{"compound": "WBa₃O₅I₂", "space_group": "Imm2, no. 44", "method": "r²SCAN", "mean atomic volume [Å^3/atom]": 24.7}
{"compound": "K₂SiTe₃", "space_group": "C2/m, no. 12", "method": "r²SCAN", "D_calc [g/cm^3]": 3.45, "formation energy ΔE_cp relative to the most competing phases [meV per atom]": 12, "E_coh per atom [eV/atom]": 2.98}
{"compound": "omega-phase Ti", "system": "under biaxial strain of -0.5% in the (0001) plane", "method": "PET-OMat-S (machine-learned potential)", "minimum optical phonon frequency ω_min at the Γ point (imaginary modes negative) [1/cm]": 93.30}
{"compound": "Ge₂SiH", "space_group": "P1, no. 1", "method": "r2SCAN+rVV10", "mean atomic volume [Å^3/atom]": 18.0}